RuPSe (P2₁/c), I incorporated on the Se sublattice, in the growth that favours it most | r²SCAN with HSE06 band edges | defect formation energy of the +1 charge state for EF at the valence band edge: 2.15 eV | defect formation energy of the 0 charge state for EF at the valence band edge: 2.76 eV | defect formation energy of the -1 charge state for EF at the valence band edge: 3.48 eV
Ca₃YAu₄ (Im3̄m), neutral Ca monovacancy, 32-atom cell | HSE06 | density of states within about 0.4 eV of the Fermi energy: 0.572 states/eV per atom
Tl (P63/mmc), no spin | r²SCAN | E_form: 0.00 eV/atom
alpha-La₂S₃, at 600 K | r²SCAN+rVV10 | frequency at 50% cumulative lattice thermal conductivity: 52 cm-1 | frequency at 90% cumulative lattice thermal conductivity: 127 cm-1
Chevrel-phase YbMo₆S₈ | r²SCAN | E_form: -1.04 eV/atom
amorphous WO3, Ta on W's site, mean over sites | HSE06 (remark: this method missed its lab check; a learned potential made the glass; only 2 of 6 sites gave a value) | vertical defect level above Ev, charge state -1 to 0: -0.05 eV | vertical defect level below Ec, charge state -1 to 0: 3.77 eV
CdZnGe2As4 (I-4) | r²SCAN | atomic volume: 23.9 Å³/atom
RbV₅S₈ (Cm) | r²SCAN | 4p orbital population per Rb atom (occupied states): 6.0 | occupied Rb 4p band center relative to the valence band maximum: -11.35 eV | 3d orbital population per V atom (occupied states): 3.7 | occupied V 3d band center relative to the valence band maximum: -2.26 eV | 3p orbital population per S atom (occupied states): 4.7 | occupied S 3p band center relative to the valence band maximum: -3.64 eV
Eu₂Cu(SO₄)₂(OH)₄ (P2₁/c) | r²SCAN+U | 1s orbital population per H atom (occupied states): 0.3 | occupied H 1s band center relative to the valence band maximum: -6.02 eV | 3p orbital population per S atom (occupied states): 1.2 | occupied S 3p band center relative to the valence band maximum: -6.91 eV | 2p orbital population per O atom (occupied states): 4.9 | occupied O 2p band center relative to the valence band maximum: -3.54 eV
Au₂ScInO₄ (R3̄m) | HSE06 | calculated energy band gap: 1.42 eV
film of cubic zirconia (111) on cubic boron phosphide (110) | r²SCAN+rVV10 | interfacial work of separation: 1.82 J/m^2 | d_min (film–substrate): 1.44 Å | interfacial dipole shift: -1.30 eV
Mn₄Co₃Rh (I4/mmm) | r²SCAN + SOC | Rh orbital moment for magnetization along the c axis: -0.022 Bohr magnetons | Rh orbital moment for magnetization along the a axis: -0.022 Bohr magnetons
Fm-3m Ir(110) on Pnma YAlO3(001) | r²SCAN+rVV10 | d_min (film–substrate): 1.99 Å | interfacial dipole shift: 0.361 eV
Al2(PO4)(OH)3 (C2/m) | r²SCAN | electron effective mass for density of states calculations: 0.49 m₀ | effective density of states in the conduction band at room temperature: 8.6e+18 cm⁻³ | energy separation to the next conduction band: 2.97 eV | effective hole mass: 3.9 m₀ | valence-band density-of-states effective mass: 7.5 m₀ | effective valence band density of states (300 K): 5.1e+20 cm⁻³
Sr₂Ag₉Zn₆ (P6/mmm) | r²SCAN | Vzz(Sr): 4.54 ×10²¹ V/m² | Sr-site field-gradient asymmetry parameter: 0.00 | absolute value of eQV_zz/h at the strontium nucleus: 33.5 MHz | Sr NQR frequency ν_NQR (highest line): 5.58 MHz
LaNi2GeN (Cmcm) | r²SCAN | volume-normalized absorption cross section of a small nanosphere in water (400–700 nm): 23 μm²/μm³ | volume-normalized absorption cross section of a small nanosphere in water (700–1350 nm): 6.0 μm²/μm³
SrMn4Be10As10 (C2/m), temperature: 300 | Boltzmann equation in r²SCAN | mean fractional phonon linewidth ⟨Γ/ω⟩ at room temperature from r²SCAN: 2.6 %
CuGeNbO₅ (Pca2₁), no spin | r²SCAN | atomic volume: 10.8 Å³/atom
Fm-3m GdSb(100) on Fd-3m TiW(100) [bcc (100)] | r²SCAN+rVV10 | interfacial work of separation: 2.69 J/m^2 | d_min (film–substrate): 2.92 Å | contact potential: 0.27 eV
MnSb₂Te₄ (C2/m) | r²SCAN+rVV10 | C11: 53.7 GPa | C12: 26.5 GPa | C13: 14.5 GPa | C22: 68.5 GPa | C23: 15.0 GPa | C33: 35.3 GPa
CuAsTe₃ (Cmc2₁) | r²SCAN+rVV10 | E_form: 0.02 eV/atom
CH₃N₅OZn (Pbcm) | r²SCAN+rVV10 | E_form: -0.31 eV/atom
C₆H₁₁Cl₃O₂ (P2₁) | r²SCAN+rVV10 | energy above the convex hull: 160 meV atom⁻¹ | cohesive energy: 4.10 eV/atom | mass density: 1.67 g/cm3
β-InSe (P63/mmc), P on Se's site, in the growth that favours it most | r²SCAN+rVV10 with HSE06 band edges | formation energy with the Fermi level at midgap: 0.97 eV
Rb₂LiLaCl₆ (Fm3̄m) | r²SCAN+rVV10 shifted to the HSE06 gap | long-wavelength refractive index: 1.67 | ε∞: 2.78 | RI at 589 nm: 1.69 | Abbe's number: 44 | photon energy at which the direct absorption coefficient reaches 1 μm⁻¹: 6.49 eV | calculated absorption onset relative to the band gap: 0.11 eV
ordered LiHf₀.₅Ti₀.₅RhSn (P4̄m2) | r²SCAN | ΔE(VB1–VB2): 0.01 eV
Nb₅Ta (P6̄2m) | PBEsol (remark: without LO-TO splitting) | top zone-centre optical mode: 240 cm-1
SrAu₂Ag₂ (I4/mmm), (100) surface plane, 8.3 Å film | rev-vdW-DF2 (remark: doubtful) | density of states within about 0.2 eV of the Fermi energy: 0.453 states/eV per atom
C₈H₆N₂O (P2₁/c) | r²SCAN+rVV10 shifted to the HSE06 gap | long-wavelength refractive index: 1.87 | ε∞: 3.51 | RI at 589 nm: 1.95 | optical anisotropy Δn in the long-wavelength limit: 0.529 | Δn at 589 nm: 0.618 | Abbe's number: 15
cubic RuSe₂ | r²SCAN | incompressibility: 149 GPa
nickel disilicide (111)/ML MoSi₂N₄ | r²SCAN+rVV10 | ideal work of separation (unrelaxed): 0.318 J/m^2 | interlayer distance: 3.35 Å | WF of the contact: 4.66 eV | sheet-induced vacuum level shift: -0.307 eV
Ca₃SbAs (Pmmn), electron carriers | r²SCAN + SOC (remark: The undoped crystal's own electrons and holes change the coefficient by 10 μV/K or more up to 10¹⁸ per cm³ at 900 K, and the second set's often at heavier doping and lower temperature too. Those values hang on the gap, and on giving electrons and holes the same relaxation time. r2SCAN usually makes a gap too narrow. HSE06 gives these bands a gap of 1.19 eV) | Seebeck coefficient S at T = 900 K and doping concentration 1e+18 cm⁻³: -629 μV K⁻¹ | Seebeck coefficient S at T = 900 K and doping concentration 1e+19 cm⁻³: -499 μV K⁻¹ | Seebeck coefficient S at T = 900 K and doping concentration 1e+20 cm⁻³: -309 μV K⁻¹ | Seebeck coefficient S at T = 900 K and doping concentration 1e+21 cm⁻³: -137 μV K⁻¹